## YMnO3 in P21/c
r2SCAN+U results
magnetic moment: 0.0 μB per atom
experiment: YMnO3 (hexagonal, P63cm): saturation moment per atom 0.04 μB (in a saturating field, average per Mn over oxygen-deficient strained film on Al2O3 with coexisting ferromagnetic and antiferromagnetic regions, SQUID magnetometry)

## Ag$_2$ZnAuCl$_6$ in P1
r2SCAN+rVV10 results
magnetic moment: 0.0 μB per atom

## Ag$_6$ZnAl in P4/mmm
r2SCAN results
colour CIELAB (L*): 90
colour CIELAB (a*): -5
colour CIELAB (b*): 7
colour CIELAB (C*): 8

## K$_2$ZrI$_6$ in R$\bar{3}$
r2SCAN+rVV10 results
distance to the next valence band: 0.05 eV

## Cu$_3$In in Pm$\bar{3}$m, in the Ag$_3$In lattice
r2SCAN results
density of states within about 0.2 eV of the Fermi level: 0.348 states/eV per atom
mean Fermi velocity: 10.67 10⁵ m/s
Drude plasma energy (mean over directions): 8.043 eV
resistivity times mean free path, ρλ (mean over directions): 8.898 10⁻¹⁶ Ω m²

## La$_2$Cu$_4$Ga$_3$Sn in P$\bar{4}$m2
r2SCAN results
electrons per atom (filled shells, Ga 4s): 1.3
band centre from the Fermi level (filled shells, Ga 4s): -6.28 eV
electrons per atom (filled shells, Ga 4p): 2.5
band centre from the Fermi level (filled shells, Ga 4p): -2.37 eV
electrons per atom (filled shells, Sn 5s): 1.3
band centre from the Fermi level (filled shells, Sn 5s): -7.64 eV

## C$_4$H$_9$N in P2$_1$/c, +6.75% shear deformation between [100] and [010]
HSE06+D3 results
remark: doubtful: the cell may not be fully relaxed
calculated band gap: 5.6 eV

## Ba$_2$HfTiO$_6$ in P4mm, at a temperature of 600 K
r2SCAN results
median free path (heat carriers): 7.9 nm
median speed (heat carriers): 2.9 km/s
median lifetime (heat carriers): 3.1 ps

## Rb$_3$Na$_2$PbF$_9$ in P$\bar{3}$m1
r2SCAN results
hole mass (in the ab plane): 5.5 m_e

## BaBiSe2F in P4/nmm, electrons
r2SCAN + spin-orbit coupling results
remark: The undoped crystal's own electrons and holes change the coefficient by 10 μV/K or more up to 10¹⁹ per cm³ at 600 K and up to 10¹⁹ at 900 K, and the second set's often at heavier doping and lower temperature too. Those values hang on the gap, and on giving electrons and holes the same relaxation time. r2SCAN usually makes a gap too narrow. HSE06 gives these bands a gap of 0.54 eV
Seebeck coefficient at 900 K (doping 1e+18 per cm³): -235 μV/K
Seebeck coefficient at 900 K (doping 1e+19 per cm³): -244 μV/K
Seebeck coefficient at 900 K (doping 1e+20 per cm³): -173 μV/K
Seebeck coefficient at 900 K (doping 1e+21 per cm³): -74 μV/K

## tetragonal Cu$_2$ZnGeTe$_4$(001)/cubic IrAs$_3$(100)
r2SCAN+rVV10 with HSE06 band edges results
valence offset (film less substrate): -0.61 eV
conduction offset (film less substrate): -0.95 eV

## LaPt$_2$B in P6$_2$22
PBEsol + spin-orbit coupling results
resistivity rise at 300 K: 0.36 % per K
resistivity at 77 K: 12 μΩ cm
resistivity of 8nm wire along best of three axes at 300 K: 59 μΩ cm
current weighted mean free path at 300 K: 5.1 nm
Drude lifetime at 300 K: 13 fs
electronic thermal conductivity by Wiedemann Franz at 300 K: 12 W/(m K)

## Y$_2$Rh$_2$In in C2/m, La substitutional on Y, 1 out of 12
r2SCAN+SOC results
remark: doubtful: it includes the strain energy of another functional's geometry
substitution energy: 0.3 eV

## Rb3PuBr7 in Cm
HSE06 results
calculated band gap: 1.8 eV

## ScHfZnAl in P4mm
r2SCAN results
magnetic moment: 0.0 μB per atom

## 3R-copper(I) aluminate
r2SCAN results
rms displacement along one axis at 298 K (Cu): 0.086 Å
rms displacement along one axis at 298 K (Al): 0.058 Å
rms displacement along one axis at 298 K (O): 0.062 Å